Crystal	Symmetry	System	Functional	Remark	Result
Sc₄Zn₅Zr	P4/mmm	-	r2SCAN	-	bulk modulus 88 GPa
BaO₈S₂V	R-3	-	r2SCAN0	-	computed widest band gap in the vicinity of the Fermi level 5.972 eV; computed electronic gap between occupied and empty levels 5.972 eV; highest spin magnetic moment among all atomic sites 2.506 μ_B
Ga₄HgSb₄Te	R3m	-	the study of doping limits (r2SCAN+rVV10, against HSE06's band edges)	-	n-type Fermi-level limit below EC -0.01 eV; p-type doping limit above the VBM 0.22 eV; min(n-type doping limit below CBM, p-type doping limit above VBM) -0.01 eV
Sc2IrSi2	C2/m	-	r2SCAN	-	interband ε2 at 3 eV 14; interband ε2 at 5 eV 9.7
Cl interstitial at the NiSi₂(001)/Si(001) interface	-	areal density 1.69 × 10¹⁴ cm⁻²	r2SCAN	another sort of site lies lower; a lone dopant may differ; an idealized interface; this method failed its lab check	ΔE (main interface site → interstitial site in Si interior) 1.73 eV; energy at an interstitial site in the interface with respect to the main interfacial site 0.00 eV; ΔE(X_Si, interface) vs. main interface site -0.37 eV; energy difference, bulk interstitial in NiSi₂ minus principal interface site 4.27 eV; energy at the Si site in bulk NiSi₂ relative to the main interface site 1.94 eV
Al₂AuMo	P4/mmm	-	r2SCAN	-	cell volume per atom 15 Å3/atom
Ag₂AlLa₃	P4/mmm	-	r2SCAN	-	cell volume per atom 28 Å3/atom
Ru₂SiTa	I4/mmm	-	r2SCAN	-	unscreened plasma energy of the conduction electrons 4.42 eV; lowest bare plasma energy over all polarisations 2.45 eV; energy of the lowest-lying plasmon 22.22 eV; solar energy absorption of an opaque layer 49 %; visible light transmittance of a 10 nm film 19 %; spectral width of the hyperbolic regime 0.64 eV
CuAu4	C2/m	-	r2SCAN	-	Vzz at the Cu nucleus -0.55 ×10²¹ V/m²; quadrupole asymmetry parameter for copper 0.35; Cu quadrupolar coupling magnitude 2.93 MHz; highest Cu NQR frequency 1.50 MHz
Ga₃RhTi₂	P6₃/mmc	-	r2SCAN	-	shear elastic modulus 61.3 GPa; Young's modulus (Y) 160 GPa; Poisson's ratio (μ) 0.30; ρ_calc 7.36 g/cm^3; bulk modulus of elasticity 133 GPa; universal anisotropy index (5G_V/GR + KV/KR − 6) 0.49
scandium tellurate	P321	-	r2SCAN	-	wavenumber of the most intense infrared band 426 cm^-1; integrated intensity of the strongest infrared absorption band 1717 km/mol; sum of IR intensities 8817 km/mol; max. polar LO freq. 795 cm^-1
Cd₂CP₂O₆Cl₂·5H₂O	P-1	-	r2SCAN+rVV10	-	computed energy band gap 4.5 eV
Gd₂O₄Sr	Fd-3m	-	r2SCAN	-	distance between the nearest gadolinium and oxygen atoms 2.33 angstrom; distance between the nearest strontium and oxygen atoms 2.42 angstrom
Cu₂Mg₁₁O₁₃	C2/m	-	r2SCAN	-	phonon cutoff frequency 701 cm^-1; first moment of the normalized phonon density of states 381 cm^-1; Debye characteristic temperature from the first moment of the phonon spectrum 731 K; largest frequency gap in the phonon band structure 0 cm^-1; zero-point vibrational energy (ZPVE) 70.8 meV per atom; constant-volume specific heat capacity at 298 K 0.809 J/g·K
Cs₃PuS₈Tb₃	R-3m	-	r2SCAN+rVV10	4f levels left out	hull distance 9 meV per atom; ρ_calc 4.99 g/cm^3; M_tot (excl. 4f) 4 μB per formula unit
Sc3Ag4Al4	Immm	-	r2SCAN	-	Sc 3d orbital occupancy per atom 1.9; band center ε_3d − EF of occupied Sc states -1.70 eV; Ag 4d orbital occupancy per atom 9.7; band center ε_4d − EF of occupied Ag states -5.48 eV; Al 3p orbital occupancy per atom 2.6; band center ε_3p − EF of occupied Al states -2.73 eV